First-principles data

LaTaON2 (Pm) was studied in DFT-r2SCAN, where its volume of the unit cell (10 atoms) equals 135.0 Å³ and its volume per atom equals 13.50 Å³.

Within r2SCAN+U, NaVF5 (C2/c) is found to have a cell volume of 392.0 Å³ and a number of atoms in the cell of 28.